Task: estimate the r2SCAN meta-GGA result for CaPd8Cu4 (I4/mmm).
Answer: NN Cu–Cu separation 2.47 Å, minimum Pd–Cu interatomic distance 2.55 Å, NN Pd–Pd separation 2.67 Å and minimum Ca–Pd interatomic distance 3.10 Å

Task: estimate the r²SCAN+rVV10 result for C$_{6}$H$_{10}$NNaO$_{9}$S (P$\bar{1}$, #2).
Answer: minimum Na–O interatomic distance 2.29 Å